Calculated properties

Pd2LaBa in P4/mmm was studied in DFT (r2SCAN), where its unit-cell volume (4 atoms) equals 107.9 Å³ and its volume per atom equals 26.98 Å³.
Zr3Ti3N in Fd-3m was studied in DFT (r2SCAN), where its unit-cell volume equals 1967 Å³ and its number of atoms in the cell equals 112.
AlGa2As3 in Pm was studied in DFT-PBEsol, where its unit-cell volume (12 atoms) equals 272.8 Å³ and its volume per atom equals 22.73 Å³.
Mn6VC3 in P63mc was studied in DFT (r2SCAN), where its unit-cell volume (20 atoms) equals 199.2 Å³.